{"formula": "Ag1 In1 La2 Se5", "sg": "Pnma", "xc": "r2SCAN+rVV10 shifted to the HSE06 gap", "computed absorption onset energy minus bandgap [eV]": 0.14, "direct optical absorption onset E_onset at 10 μm⁻¹ [eV]": 2.37, "α at 589 nm (direct transitions only) [per μm]": 5.0, "limiting efficiency of a 0.5-micrometre-thick solar cell based on the direct absorption spectrum [%]": 26.4}
{"formula": "F5 K2 Mn1", "sg": "P4/mmm", "xc": "PBEsol+DMFT", "remark": "not the ground state", "largest long-lived d-shell local moment in the paramagnetic state [μ_B]": 3.910, "max. d-shell μ_inst [μ_B]": 3.962}
{"formula": "Ca1 La1 Mg6", "sg": "P-6m2", "xc": "PBEsol+U", "volume per atom [Å3/atom]": 26.6}
{"formula": "TaPt", "sg": "P4/nmm", "xc": "mBEEF", "density of states within about 0.2 eV of the Fermi energy [states/eV per atom]": 0.451, "mean Fermi speed [10⁵ m/s]": 5.443}